Computed values

crystal; symmetry; case; experimental value; theory; remark; result
Ta2WB2; P4/mbm, tetragonal; -; -; PBEsol, at 300 K with vibrations; -; atomic volume at 300 K with phonon contributions (PBEsol) 12.09 Å³/atom
YRu2Si2; I4/mmm, tetragonal; -; -; PBEsol; -; electron-phonon resistivity at 300 K 15.2 μΩ-cm
CdTe; -; -3% axial strain in the [001] direction; "unstrained CdTe (F-43m): shear modulus 14.2 GPa, Young's modulus 35.9 GPa (ceramic, 298 K, hot pressed); unstrained CdTe (zincblende, F-43m): hole mass 0.66 m_e (77 K)"; PBEsol; -; "hole effective mass (harmonic mean over directions) 0.126 m0; G_VRH 13.88 GPa; Hill Young's modulus EH 37.57 GPa; energy relative to the unstrained structure 2.256 meV per atom; σ (uniaxial, tension positive) -0.659 GPa"
AlNiCu; I4mm, tetragonal; -; -; MACE-MPA-0 (machine-learned potential); -; lowest optical phonon frequency at Γ (imaginary shown as negative) 187.3 1/cm
KAuI2; I4/mcm, tetragonal; -; -; HSE06; -; calculated minimum direct band gap 3.94 eV
SnC; R-3m; -; -; LDA; -; "elastic stiffness c33 272.7 GPa; elastic stiffness c44 23.85 GPa"
SnSe2; -; isolated sheet, in-plane strain: +6%, biaxial; -; PET-OMAD-S (machine-learned potential); -; lowest optical phonon frequency at Γ (imaginary shown as negative) 107.7 1/cm
Li2PdO2; Immm; -2.25% uniaxial strain along [010]; -; PBEsol; doubtful; hole effective mass (harmonic mean over directions) 2.302 m0
BaAu4Al4; I4/m, tetragonal; NSP calculation; -; r²SCAN; -; heat of formation -0.48 eV/atom
GaAlN2; P3m1, trigonal; +1% isotropic strain within the (11-20) plane; -; PBE+D3; -; "hole effective mass (harmonic mean over directions) 0.579 m0; energy relative to the unstrained structure 2.617 meV per atom; average in-plane stress (σxx + σyy)/2 (tensile > 0) 3.904 GPa"
Th2Mo2C3; C2/m, monoclinic; -; -; PBEsol; -; "fully quasi-harmonic average linear thermal expansivity at 300 K using the PBEsol functional 4.7 10⁻⁶/K; magnitude ratio of negative to positive mode contributions to the CTE at 300 K (PBEsol) 0.0 %"
Na5BrCl4; R-3m, rhombohedral; -; -; r²SCAN; -; "r2SCAN Boltzmann-transport lattice thermal conductivity κl along the best-conducting direction at 300 K 2.82 W/(m·K); r2SCAN BTE mean free path Λ50 at 50% thermal conductivity accumulation at 300 K 6.8 nm; average LTC at 300 K excluding isotope scattering, from r2SCAN Boltzmann transport calculations 2.56 W/(m·K); τ_4ph⁻¹/τ_tot⁻¹ for heat-carrying modes (r2SCAN-BTE, T = 300 K) 22 %"
TiTaAl2; P4/mmm; -; -; PBE; -; "N(E) within ~0.2 eV of EF 0.679 states/eV per atom; average Fermi velocity 4.036 10⁵ m/s"
G-phase Mg6Ni16Si7; -; -; -; r²SCAN; -; "ρ_calc 6.05 g/cm³; decomposition energy (negative if stable) -59 meV per atom; cohesive energy Ec 4.58 eV/atom; total DOS at the Fermi energy 0.58 per eV per atom"
RbSnP; P6_3mc, hexagonal; -; -; r2SCAN+rVV10; -; "ρ_calc 4.21 g/cm³; decomposition energy (negative if stable) -42 meV per atom; cohesive energy Ec 3.06 eV/atom"
HfSiC2; R3m; +2.4% biaxial strain in the (0001) plane; -; PBE; doubtful; hole effective mass (harmonic mean over directions) 1.502 m0